Simulation summary

Calculations on In2Ga3P3S3 (Pmm2) with vdW-DF yield a unit cell volume of 278.1 Å³, a number of formula units Z of 1 and a volume per atom of 25.28 Å³.
With LDA, we obtain for wurtzite ZnO (P63mc) a unit cell volume (Z = 2) of 46.07 Å³.
Calculations on melilite-type Ba2CuGe2O7 with PBEsol yield a unit cell volume of 387.5 Å³ and a number of formula units Z of 2.
Calculations on BaWSe3 (Pm-3m) with PBEsol yield a volume of the conventional unit cell of 123.4 Å³ and a number of atoms in the cell of 5.
With r2SCAN, we obtain for CuGeP2 (I-42d) a unit-cell volume (Z = 4) of 297.3 Å³ and a volume per atom of 18.58 Å³.
With r2SCAN, we obtain for MnFe3Ni8 (Fmmm) a conventional cell volume of 535.0 Å³ and a number of formula units Z of 4.
Calculations on Ti4CuAl8 (Cmmm) with r2SCAN yield a unit cell volume (26 atoms) of 412.1 Å³.
Calculations on BaCoFeF7 (C2) with PBE+U yield a unit cell volume of 554.8 Å³ and a number of atoms in the cell of 40.
Calculations on Ba3SnS4 (Pmm2) with PET-OMAD-S (machine-learned potential) yield a volume of the conventional unit cell (Z = 1) of 242.6 Å³.
Calculations on SrLa2TiO6 (C2/m) with r2SCAN+D3(BJ)-ATM yield a cell volume of 288.2 Å³ and a number of formula units Z of 2.
Calculations on Pb2SnHgTe4 (R-3m) with r2SCAN yield a volume of the unit cell (hexagonal axes) of 781.6 Å³, a number of atoms in the cell of 24 and a volume per atom of 32.56 Å³.
Calculations on In5As3Se3 (Pmm2) with r2SCAN+rVV10 yield a volume of the conventional unit cell of 319.3 Å³, a number of atoms in the cell of 11 and a volume per atom of 29.03 Å³.